Formula; Symmetry; System; Theory; Remark; Result
orthorhombic zinc silicon nitride; No. 33; Li_{Zn}; hybrid DFT (HSE06); further charges may be stable; "zero phonon line (electron capture at charge 0) 4.24 eV; relaxation energy (electron capture at charge 0) 0.85 eV; mean phonon energy (electron capture at charge 0) 75 meV; lower bound on the Huang Rhys factor (electron capture at charge 0) 11.3; classical barrier to nonradiative capture (electron capture at charge 0) 3.39 eV; emission peak if radiative (electron capture at charge 0) 3.39 eV"
rhombohedral MgSe (magnesium selenide); No. 160; +1.6% uniaxial strain along [1-100], other dimensions held; PET-MAD-S 1.6+D3(BJ) (machine-learned potential); -; lowest optical phonon at the zone centre (negative if imaginary) 52.23 cm⁻¹
orthorhombic Rb3LiSi4; No. 62; -; DFT (r2SCAN); -; "energy above hull 0.0 meV/atom; cohesive energy 2.98 eV/atom; density 2.50 g/cm³"
tetragonal Li2TaNbOs2Si2; No. 115; -; DFT (r2SCAN); -; mean electron effective mass 0.33 electron masses
Cd3Hg2ZnTe6; P3m1; +2.4% biaxial strain in the (0001) plane, other dimensions held; Hartree-Fock; -; theoretical band gap 6.19 eV
tetragonal PbF4 (001) grown on antiferroelectric PbZrO3 (001); -; -; r2SCAN+rVV10; -; "work of separation 1.19 J/m²; shortest distance across 2.08 Å"
hexagonal La2Se2HF; No. 187; -; DFT-PBEsol; -; "mean electronic relative permittivity 7.424; long-wavelength refractive index (mean over directions) 2.725; birefringence (extraordinary less ordinary index) 0.022"
tetragonal TiNb2Au; No. 99; -; DFT (r2SCAN); -; "permittivity at 633 nm (ε1) -4.7; permittivity at 633 nm (ε2) 24"
orthorhombic FeRuAlP; No. 25; 1 + 1 superlattice; DFT (r2SCAN); -; "density of states within about 0.4 eV of the Fermi level 0.493 states/eV per atom; spin polarisation near the Fermi level -52.50 %; largest spin moment on one atom 2.266 μB"
tetragonal Cu2ZnBeTe4; No. 121; -; r2SCAN+rVV10; -; "width of the clear window above the lowest plasmon 0.36 eV; width of the hyperbolic range of photon energy 0.00 eV; chroma C* 28; lightness L* 36; redness a* 26; yellowness b* -13"
Ca2WO5; C2; -; hybrid DFT (HSE06); -; shortest distance between two atoms 1.776 Å
trigonal SnSe2 (0001)/zircon-type ZrSiO4 (100) heterointerface; -; -; r2SCAN+rVV10 with HSE06 band edges; -; "valence offset (film less substrate) 2.52 eV; conduction offset (film less substrate) -2.70 eV"